Formula; Space group; Functional; Result
T2-MgAl2C2; P-3m1; r2SCAN, with polar phonons by Feynman's polaron; "large-polaron mass m_pol (electrons) 0.429 m0; effective mass of the large hole polaron 0.780 m0"
rhombohedral ZnNaF3; R3c; r2SCAN, with polar phonons by Feynman's polaron; large-polaron mass m_pol (electrons) 1.190 m0
rhombohedral BiYBa2O6; R-3; PBEsol, with polar phonons by Feynman's polaron; large-polaron mass m_pol (electrons) 0.808 m0